DFT results

CaCH [C2/m, monoclinic] was studied in r2SCAN+rVV10, where its pressure coefficient of the mean refractive index equals 9.88 10⁻³ per GPa, its largest longitudinal-mode acousto-optic figure of merit equals 3.50 10⁻¹⁵ s³/kg and its highest value of the Brillouin figure n⁷p²/(ρv) equals 538 10⁻⁹ m² s/kg.
Cs2Br3Cl3 [Pmc21] was studied in r2SCAN+rVV10, where its pressure coefficient of the mean refractive index equals 60.83 10⁻³ per GPa, its largest stress-optical coefficient equals 178.4 per TPa, its largest longitudinal-mode acousto-optic figure of merit equals 185.68 10⁻¹⁵ s³/kg and its highest value of the Brillouin figure n⁷p²/(ρv) equals 1788.2 10⁻⁹ m² s/kg.
CsNa2PS4 [I-42m] was studied in r²SCAN, where its pressure coefficient of the mean refractive index equals 22.55 10⁻³ per GPa, its largest stress-optical coefficient equals 11.7 per TPa, its largest longitudinal-mode acousto-optic figure of merit equals 13.42 10⁻¹⁵ s³/kg and its highest value of the Brillouin figure n⁷p²/(ρv) equals 308.6 10⁻⁹ m² s/kg.
Within r2SCAN+rVV10, NaZnP [P4/nmm] is found to have a pressure coefficient of the mean refractive index of -7.47 10⁻³ per GPa, a largest stress-optical coefficient of 46.8 per TPa, a largest longitudinal-mode acousto-optic figure of merit of 25.81 10⁻¹⁵ s³/kg and a highest value of the Brillouin figure n⁷p²/(ρv) of 84.0 10⁻⁹ m² s/kg.
tellurium dioxide (TeO2) [Fdd2, orthorhombic] was studied in r2SCAN+rVV10, where its pressure coefficient of the mean refractive index equals 19.30 10⁻³ per GPa, its largest longitudinal-mode acousto-optic figure of merit equals 27.6 10⁻¹⁵ s³/kg and its highest value of the Brillouin figure n⁷p²/(ρv) equals 361 10⁻⁹ m² s/kg.
Within r2SCAN+rVV10, rubidium hydroxide (RbOH) [Cmc21, orthorhombic] is found to have a pressure coefficient of the mean refractive index of 11.83 10⁻³ per GPa, a largest stress-optical coefficient of 6 per TPa, a largest longitudinal-mode acousto-optic figure of merit of 4.95 10⁻¹⁵ s³/kg and a highest value of the Brillouin figure n⁷p²/(ρv) of 86.4 10⁻⁹ m² s/kg.
potassium diiodoargentate (KAgI2) [Cmc21, orthorhombic] was studied in GGA-PBEsol, where its pressure coefficient of the mean refractive index equals 49.84 10⁻³ per GPa, its largest stress-optical coefficient equals 53.42 per TPa, its largest longitudinal-mode acousto-optic figure of merit equals 116.34 10⁻¹⁵ s³/kg and its highest value of the Brillouin figure n⁷p²/(ρv) equals 1115.9 10⁻⁹ m² s/kg.
PaNaKr2Cl6 [Fm-3m, cubic] was studied in r2SCAN+rVV10, where its pressure coefficient of the mean refractive index equals 38.38 10⁻³ per GPa, its largest stress-optical coefficient equals 29.6 per TPa, its largest longitudinal-mode acousto-optic figure of merit equals 43.39 10⁻¹⁵ s³/kg and its highest value of the Brillouin figure n⁷p²/(ρv) equals 284 10⁻⁹ m² s/kg.
Within r2SCAN+rVV10, vanadium pentoxide (V2O5) [Cmm2, orthorhombic] is found to have a pressure coefficient of the mean refractive index of 34.92 10⁻³ per GPa, a largest stress-optical coefficient of 27.45 per TPa, a largest longitudinal-mode acousto-optic figure of merit of 141.5 10⁻¹⁵ s³/kg and a highest value of the Brillouin figure n⁷p²/(ρv) of 2545.5 10⁻⁹ m² s/kg.
HgCaCl4 [P21/c, monoclinic] was studied in r²SCAN, where its pressure coefficient of the mean refractive index equals 48.85 10⁻³ per GPa, its largest longitudinal-mode acousto-optic figure of merit equals 118.35 10⁻¹⁵ s³/kg and its highest value of the Brillouin figure n⁷p²/(ρv) equals 1005.6 10⁻⁹ m² s/kg.
rhodium(III) oxide (Rh2O3) [Pbcn, orthorhombic] was studied in r²SCAN, where its pressure coefficient of the mean refractive index equals -6.95 10⁻³ per GPa, its largest stress-optical coefficient equals 24.62 per TPa, its largest longitudinal-mode acousto-optic figure of merit equals 43.28 10⁻¹⁵ s³/kg and its highest value of the Brillouin figure n⁷p²/(ρv) equals 1017 10⁻⁹ m² s/kg.
Within r2SCAN+rVV10, Li3Be2I7 [C2] is found to have a pressure coefficient of the mean refractive index of 47.77 10⁻³ per GPa, a largest stress-optical coefficient of 13.25 per TPa, a largest longitudinal-mode acousto-optic figure of merit of 49.95 10⁻¹⁵ s³/kg and a highest value of the Brillouin figure n⁷p²/(ρv) of 506 10⁻⁹ m² s/kg.